Calculated properties

Ca₃MgIn₄ intermetallic (space group No. 123); DFT (r2SCAN); bulk modulus: 40 GPa
Ag₄SiGeTe₆ (space group No. 8); PBE0 (remark: doubtful: the k-mesh, or the interpolation on it, may be too coarse); computed smallest direct gap: 0.606 eV
C₁₄H₁₆MnN₂O₆ (space group No. 14); r2SCAN+rVV10; other spins edge below the valence band top: 2.04 eV; other spins edge above the conduction band bottom: 0.04 eV
calcium thorium sulfide Ca₂ThS₄ (space group No. 65); r2SCAN+D3(BJ)-ATM; lowest optical phonon at the zone centre (negative if imaginary): 61.85 cm⁻¹; mean electronic relative permittivity: 4.567; long-wavelength refractive index (mean over directions): 2.137
iron germanide Fe₁₃Ge₃ (space group No. 221), ε_biax = +1.5% in the (001) plane, all other strains zero; hybrid DFT (HSE06); density of states within about 0.4 eV of the Fermi level: 0.328 states/eV per atom; spin polarisation near the Fermi level: -28.03 %; largest spin moment on one atom: 3.061 μB
Hf3Zr2VN6 (space group P3m1), +2% biaxial strain in the (0001) plane; hybrid DFT (HSE06); computed band gap: 0.00 eV
gold silver antimonide Au₄AgSb (space group No. 12); PET-MAD-S 1.6 (machine-learned potential) (remark: doubtful: it relaxed to a cell whose proportions differ from the given one's by over 8%); energy of formation: 0.06 eV per atom
hafnium titanium palladium antimonide HfTi₂Pd₄Sb₄ (space group No. 121), (101)-oriented surface, terminated by a half layer of Sb over Pd, from the bulk band edges; DFT (r2SCAN); surface ionization energy: 4.69 eV
BeSiP₂ (space group No. 122), absolute temperature 600 K; DFT (r2SCAN); frequency below which heat is carried in 100 nm grains (50%): 150 cm-1; frequency below which heat is carried in 100 nm grains (90%): 250 cm-1
trigonal lead metaantimonate (101̄1) on top of orthorhombic sodium tetrafluoroaluminate (010), coincidence cell 2; r2SCAN+rVV10; work of separation: 0.545 J/m²; shortest distance across: 2.24 Å; interface dipole: 1.31 eV
Cu3NbO4 (space group I23); r2SCAN+U (remark: with most of the surface rearranged); mean surface energy of the equilibrium shape: 0.39 J/m²; share of the equilibrium shape on its main form of face: 100 %; flatness of the equilibrium shape: 1; elongation of the equilibrium shape: 1; sphericity of the equilibrium shape: 0.81; formation energy of a 5 nm particle: -1.487 eV per atom
MnSn intermetallic (space group No. 191); DFT (r2SCAN); states at Fermi level with spin-orbit coupling: 0.41 per eV per atom
CrNi₆Sn intermetallic (space group No. 123); DFT (r2SCAN); energy of formation: -0.04 eV per atom
Ta4Mo3 (space group C2/m), -1% biaxial strain in the (001) plane; SOGGA11; density of states within about 0.2 eV of the Fermi level: 0.687 states/eV per atom; energy relative to the unstrained cell: 4.079 meV/atom; mean in-plane stress, positive in tension: -3.481 GPa
potassium scandium bismuth sulfide K₂Sc₂Bi₂S (space group No. 139); r2SCAN+rVV10; computed band gap with spin-orbit coupling: 0.00 eV
C12H16CuN4O4 (space group P21/c), (011) surface, ending in H over 4 H (out of CH4), C (out of CH4) and C2H; r2SCAN+rVV10; surface energy: 0.15 J/m²
Fe₃NiPt₁₂ intermetallic (space group No. 123); DFT (r2SCAN); sizes of spin moments (with spin-orbit coupling, Fe): 3.55 μB; sizes of spin moments (with spin-orbit coupling, Ni): 0.91 μB; net spin moment (with spin-orbit coupling): 15.58 μB per formula unit
cesium rubidium potassium bromide CsRbK₂Br₄ (space group No. 10), constrained to the CsRbK₂Cl₄ lattice; DFT (PBEsol) (remark: without LO-TO splitting); top optical phonon: 160 cm⁻¹
RuSbS (space group P21/c); DFT (r2SCAN); rms displacement at 298 K (Ru, a): 0.052 Å; rms displacement at 298 K (Ru, b): 0.053 Å; rms displacement at 298 K (Ru, c): 0.052 Å; rms displacement at 298 K (Sb, a): 0.061 Å; rms displacement at 298 K (Sb, b): 0.059 Å; rms displacement at 298 K (Sb, c): 0.061 Å
RhBO₃(101̄4) surface (space group No. 167); DFT (r2SCAN); surface energy: 1.40 J/m²
Ba₃B₂Se₆ (space group No. 12); r2SCAN+rVV10; mean Bader basin volume (Ba): 28.5 Å³; mean Bader basin volume (B): 7.8 Å³; mean Bader basin volume (Se): 36.8 Å³
Ag2FeF5 (space group Immm); r2SCAN+U; vibrational free energy (50 K): 40 meV/atom; vibrational free energy (100 K): 36 meV/atom; vibrational free energy (200 K): 18 meV/atom; vibrational free energy (600 K): -135 meV/atom; vibrational free energy (1000 K): -361 meV/atom
La₃Pd₂PtSn₃ intermetallic (space group No. 189); DFT (r2SCAN); quadrupole coupling size (Pd): 254 MHz; highest NQR line (Pd): 76.1 MHz; field gradient Vzz (Sn): 9.17 ×10²¹ V/m²; field gradient's asymmetry (Sn): 0.64
RhSbTe (space group P213); DFT (r2SCAN); volume: 22.3 Å³ per atom
hafnon (HfSiO₄), sodium interstitial, at the allowed chemical potentials that minimize its formation energy; r2SCAN with HSE06 band edges; formation energy with Fermi level at valence band top (charge +1): -1.32 eV; formation energy with Fermi level at valence band top (charge 0): 5.00 eV
copper selenide Cu₂Se₃ (space group No. 166); rVV10; computed band gap: 0.00 eV
barium gold germanide BaAuGe (space group No. 187); DFT (r2SCAN); resistivity times mean free path along worst axis: 51.0 ×10⁻¹⁶ Ω m²
Zr3Ir2Zn (space group P4/mmm); DFT (r2SCAN); states at the Fermi level: 0.63 per eV per atom
NH₄PbI₃ (space group No. 62); r2SCAN+rVV10; energy of formation: -0.57 eV per atom
lithium iridium fluoride LiIrF₅ (space group No. 15); hybrid DFT (HSE06); computed least direct gap: 2.31 eV
Pb2HfNbSe6 (space group P4/mmm); MACE-MPA-0 (machine-learned potential); volume: 27.0 Å³ per atom
barium palladium niobium oxide Ba₂PdNbO₆ (space group No. 225); DFT (r2SCAN); interband ε2 (3 eV): 1.4; interband ε2 (5 eV): 5.9